Simulation summary

Crystal  Symmetry  Case  Theory  Result
ZrV4Mn5  P4/mmm  -  DFT-r2SCAN  energy above hull 17 meV/atom; cohesive energy 4.24 eV/atom; states at Fermi level 0.65 per eV per atom; unenhanced Sommerfeld coefficient 15.2 mJ/(mol K²); density 6.54 g/cm³
NiCuAl2  I-4m2  -  PBEsol+DMFT  electronic heat capacity coefficient γ 4.048 mJ/(mol K²)
Cu9Al4 with Ag substituted for 18 of the 36 Cu atoms  -  -  DFT-r2SCAN  volume change on forming from the elements -2.51 %; heat of formation -0.115 eV/atom; energy above competing phases 0.040 eV/atom
BaGa4O7  Pmn21  -  DFT-r2SCAN  volume at 300 K 14.40 Å³/atom; density at 300 K 5.08 g/cm³; static bulk modulus 41 GPa; bulk modulus at 0 K 40 GPa; bulk modulus at 300 K 39 GPa; heat capacity at constant pressure at 300 K 228 J/(mol K)
Ta2Cr2AlC3  P63/mmc  +1% biaxial strain in the (0001) plane  PBEsol+DMFT  electronic heat capacity coefficient γ 19.904 mJ/(mol K²)
Mg2Pt4Al3  Cmce  -  DFT-r2SCAN  energy above hull 69 meV/atom; cohesive energy 5.06 eV/atom; states at Fermi level 0.32 per eV per atom; unenhanced Sommerfeld coefficient 6.75 mJ/(mol K²); density 10.28 g/cm³; formation energy with spin-orbit coupling -0.924 eV/atom
Zr5Sn3Te  P63/mcm  -  DFT-r2SCAN  energy above hull 47 meV/atom; cohesive energy 5.19 eV/atom; states at Fermi level 0.32 per eV per atom; unenhanced Sommerfeld coefficient 6.75 mJ/(mol K²); density 7.69 g/cm³; formation energy with spin-orbit coupling -0.687 eV/atom
Sr2AgBiO6  P21/c  -  DFT-r2SCAN  isochoric heat capacity (50 K) 44 J/(mol K); isochoric heat capacity (100 K) 102 J/(mol K); isochoric heat capacity (200 K) 173 J/(mol K); isochoric heat capacity (298 K) 205 J/(mol K); isochoric heat capacity (600 K) 236 J/(mol K); isochoric heat capacity (1000 K) 245 J/(mol K)